S5Ta2 (C2/c, No. 15)
functional: PET-OMat-S (machine-learned potential)
formation energy: -0.76 eV per atom

Ho3O7Os (C2221, No. 20)
functional: r2SCAN
formation energy: -3.10 eV per atom

BiSbSc2Se4Te2 (Cm, No. 8)
functional: HSE06+D3(BJ)
formation energy: -1.08 eV per atom

KLiPuS3 (Cmcm, No. 63)
functional: r2SCAN
formation energy: -1.72 eV per atom

CaGe2PtRu (I-4m2, No. 119)
functional: r2SCAN
formation energy: -0.74 eV per atom

GaLa2Se (R-3m, No. 166)
functional: SOGGA
formation energy: -1.17 eV per atom

RbCaBiI6 (P312)
functional: r2SCAN+rVV10
formation energy: -1.20 eV per atom

BiPtTe (P21/m, No. 11)
functional: r2SCAN+rVV10
formation energy: -0.34 eV per atom

Cs3F6KRb2 (C2/m, No. 12)
functional: r2SCAN
formation energy: -2.86 eV per atom

HfMoTi2 (Immm, No. 71)
functional: HSE06
formation energy: -0.03 eV per atom

Pt2O3 (Cmmm)
functional: r2SCAN
formation energy: -0.47 eV per atom

AgCuHgSe4Sn (I-4, No. 82)
functional: r2SCAN+rVV10
formation energy: -0.28 eV per atom

Ag5CuPd2 (Pbam, No. 55)
functional: r2SCAN
formation energy: -0.04 eV per atom

Cl2PdTe (P-1, No. 2)
functional: r2SCAN+rVV10
formation energy: -0.66 eV per atom

CsErGeSe3 (P21/m, No. 11)
functional: r2SCAN+rVV10
formation energy: -1.45 eV per atom

AlIn2Mg (I-4m2, No. 119)
functional: LAK
formation energy: 0.09 eV per atom

Zn4SSeTe2 (P-4m2)
functional: r2SCAN
remark: doubtful: it includes the strain energy of another functional's geometry
formation energy: -0.70 eV per atom

BaLa2MgCo (P4/mmm)
functional: r2SCAN
formation energy: 0.04 eV per atom

Fe3Ir5 (P2/m, No. 10)
functional: HSE06
remark: doubtful: it includes the strain energy of another functional's geometry
formation energy: -0.14 eV per atom

Ca3N6Nd2U (C2/m, No. 12)
functional: r2SCAN
formation energy: -1.53 eV per atom

Ca3N2 (C2/m)
functional: r2SCAN
formation energy: -0.91 eV per atom
experiment: Ca3N2 (Ia-3): formation enthalpy -103.2 kcal/mol

Cs2NaPa3S8 (R3m, No. 160)
functional: r2SCAN+rVV10
formation energy: -1.76 eV per atom

CdIn2O4 (P-42m, No. 111)
functional: PBEsol
formation energy: -1.21 eV per atom

AlIn4N3P2 (Cm, No. 8)
functional: PET-OMAD-S (machine-learned potential)
formation energy: -0.18 eV per atom